Mn₃Fe₂Ge₃O₁₂ garnet, at T = 300 K
functional: r2SCAN+U
lattice thermal conductivity: 1.5 W/(m K)
isotopically pure lattice thermal conductivity: 1.6 W/(m K)
lattice thermal conductivity in 100 nm grains: 1.5 W/(m K)
lattice thermal diffusivity: 0.52 mm²/s
isochoric heat capacity: 2.86 MJ/(m³ K)
heat capacity weighted anharmonic linewidth percent of frequency: 7.4

Mg₂SeS (space group R3̄m), at T = 600 K
functional: r2SCAN meta-GGA
lattice thermal conductivity: 2.7 W/(m K)
isotopically pure lattice thermal conductivity: 2.7 W/(m K)
lattice thermal conductivity in 100 nm grains: 2.2 W/(m K)
lattice thermal diffusivity: 1.3 mm²/s
isochoric heat capacity: 2.13 MJ/(m³ K)
heat capacity weighted anharmonic linewidth percent of frequency: 6.0

MgP₂ (space group P4₃2₁2), at T = 300 K
functional: r2SCAN meta-GGA
lattice thermal conductivity (a): 12 W/(m K)
lattice thermal conductivity (b): 12 W/(m K)
lattice thermal conductivity (c): 8.3 W/(m K)

MnTe₂S₆ (space group C2/m), at T = 600 K
functional: r2SCAN+rVV10
lattice thermal conductivity (b): 3.6 W/(m K)

LaYO₂(CN₂) (space group P3m1), at T = 300 K
functional: r2SCAN meta-GGA
lattice thermal conductivity: 4.9 W/(m K)
isotopically pure lattice thermal conductivity: 4.9 W/(m K)
lattice thermal conductivity in 100 nm grains: 4.0 W/(m K)
lattice thermal diffusivity: 2.4 mm²/s
isochoric heat capacity: 2.02 MJ/(m³ K)
heat capacity weighted anharmonic linewidth percent of frequency: 3.3

hexagonal MoSi₂, at T = 600 K
functional: r2SCAN meta-GGA
lattice thermal conductivity (a): 7.9 W/(m K)
lattice thermal conductivity (b): 7.9 W/(m K)
lattice thermal conductivity (c): 13 W/(m K)

BaYGe₄N₇ (space group P6₃mc), at T = 300 K
functional: r2SCAN meta-GGA
lattice thermal conductivity (a): 6.8 W/(m K)
lattice thermal conductivity (b): 6.8 W/(m K)
lattice thermal conductivity (c): 7.7 W/(m K)

orthoferrite TbFeO₃, at T = 300 K
functional: r2SCAN+U
lattice thermal conductivity (a): 5.6 W/(m K)
lattice thermal conductivity (b): 5.6 W/(m K)
lattice thermal conductivity (c): 6.0 W/(m K)